First-principles data

## Nb₅In (space group P4/mmm), +1.2% biaxial strain in the (001) plane
DFT (LDA) results
average DOS within approximately ±0.2 eV of the Fermi level: 0.785 states/eV per atom

## Ag3NbO4 (space group C2/c)
r²SCAN+SOC results
VB spin splitting: 0.00 meV
valence-band linear Rashba/Dresselhaus spin-splitting coefficient: 0.00 eV Å
magnitude of the conduction-band spin splitting: 0.00 meV
coefficient α of the linear-in-k spin splitting in the conduction band: 0.00 eV Å

## V₃PtN (space group Pmmm)
DFT (r2SCAN) results
nearest-neighbour V–N distance: 1.97 angstrom
nearest-neighbour V–Pt distance: 2.75 angstrom

## VFeCoGe (space group P4mm)
DFT-PBEsol results
formation energy per atom: -0.20 eV atom⁻¹